Q: What does PET-MAD-S 1.6 (machine-learned potential) give for Ag1 Al2 Y1 Zn1 (space group I4mm)?
A: The cell volume (10 atoms) is 190.5 Å³.